First-principles data

HSE06 run on N8O6P6Sr3 in P-3, F(O) (remark: further charges may be stable) finished: (-/+) defect level above the top of the valence band = 3.09 eV, (-/+) defect level below the bottom of the conduction band = 2.92 eV
HSE06 run on CoKLiO3 in Cmcm finished: maximum magnitude of the atomic-sphere moment μ(Co) = 2.10 μB, maximum magnitude of the atomic-sphere moment μ(O) = 0.50 μB
r²SCAN run on NaYGeO4 in Pnma finished: electron effective mass along the a axis = 0.44 m_e, electron mass parallel to the c-axis = 0.47 m_e, electron effective mass along [010] = 0.48 m_e
r²SCAN run on Co5GeY12 in Immm finished: max. atomic-sphere spin moment ms = 1.51 μB
r2SCAN with HSE06 band edges run on H-type La2O7Si2 in P-1, La(i) (remark: further charges may be stable) finished: ZPL for capture of a valence-band hole (initial charge state +2) = 4.58 eV, E_rel (h⁺ capture at q = +2) = 0.75 eV, avg. phonon energy (h⁺ capture at q = +2) = 64 meV, lower limit on the Huang–Rhys factor for hole capture by a center of charge +2 = 11.6, classical barrier for nonradiative hole capture in charge state +2 = 4.90 eV, vertical emission energy for radiative hole capture by the +2 state = 3.83 eV
r2SCAN+rVV10 run on IrS6Ta2 in C2/m finished: unscreened Drude plasma frequency ħω_p = 2.29 eV, smallest eigenvalue of the unscreened plasma frequency tensor = 0.30 eV, lowest plasmon energy ħω_pl = 21.73 eV, interband absorption edge = 0.33 eV, solar absorptance αs (opaque) = 67 %, T_lum (film thickness 10 nm) = 55 %
PBEsol run on BaSrAl4O8 in P1 finished: formation energy = -3.1 eV/atom
RPBE run on CsGa8Pt5 (0001) surface in P-3m1 finished: E_surf = 0.0 J m-2
r²SCAN run on Ir2PdRh9 in P4/mmm, Ir-193 Moessbauer spectrometry finished: iridium isomer shift referenced to metallic iridium = 0.74 mm/s
r²SCAN run on Tb3ONSe2 in C2/m finished: C46 = 8.0 GPa
r²SCAN run on Rh5Sr2Zn12 in R-3m finished: width of the hyperbolic frequency range = 0.00 eV, avg. Im ε_inter for λ from 800 to 2500 nm = 46
r2SCAN+rVV10 run on LaSbTe in Pnma, 121Sb Mössbauer spectrum finished: δIS (Sb, rel. to InSb) = -1.16 mm/s, Sb quadrupole coupling constant = 18.03 mm/s, Vzz(Sb) = -41.1 ×10²¹ V/m², electric field gradient asymmetry η at the antimony nucleus = 0.25
r²SCAN run on Al4NiPtRu2 in P4/mmm, Cu(Ni), sublattice concentration 1/4 finished: lattice parameter a = 3.023 Å, unit-cell edge length c = 11.56 Å, average nearest-neighbor distance at the 14-coordinate dopant site = 2.746 Å, relative change in volume per atom = 0.509 %
r²SCAN run on AlO6SbSn in P-31c, evaluated at temperature T = 600 K finished: a-axis lattice thermal conductivity of a single 100 nm grain = 6.8 W/mK, lattice thermal conductivity along the b axis within a single 100 nm grain = 6.8 W/mK, κL ∥ c (within one 100 nm grain) = 7.8 W/mK
HSE06 run on C30H38O6 in P-1 finished: calculated VBM–CBM gap = 2.6 eV
HSE06 run on Ca2MnO6Pa in P21/c finished: calculated minimum direct band gap = 3.62 eV, calculated band gap including spin-orbit coupling = 3.42 eV
r2SCAN+D3(BJ) run on PtS8Sn2Ti in P2/m finished: formation energy = -0.8 eV/atom
r2SCAN+rVV10 run on AsCl7Rb3 in P4/mbm finished: average volume of rubidium atoms by Bader partitioning = 28.7 Å^3, average volume of arsenic atoms by Bader partitioning = 11.6 Å^3, average volume of chlorine atoms by Bader partitioning = 32.1 Å^3
rVV10 run on H2NNa in P-421m, -1.5% equibiaxial strain in (001) finished: lowest Γ-point phonon frequency excluding acoustic modes (imaginary reported as negative) = 139.7 1/cm
revPBE+D3 run on L12 Mn3Ir in Pm-3m finished: Mn spin magnetic moment ms = 2.56 μB; vs experiment: ordered moment 2.6 μB (L12 (AuCu3 type), for Mn)
PET-OMat-S+D3(BJ) (machine-learned potential) run on HfSe6Sn2 in R-3, Te(Se), sublattice concentration 1/24 finished: energy of substitution = 0.5 eV
r²SCAN run on ordered In0.75Al0.25N in Cm, v(N)⁰, 2a site (0.43, 0, 0.1), N-rich conditions finished: unrelaxed defect formation energy = 0.80 eV
r²SCAN run on La3FeInS7 in P63 finished: compression modulus = 55 GPa
BEEF-vdW run on wurtzite GaN in P63mc finished: compression modulus = 164 GPa; vs experiment: bulk modulus 193 GPa (hexagonal, isotropic Voigt average from measured single-crystal stiffnesses)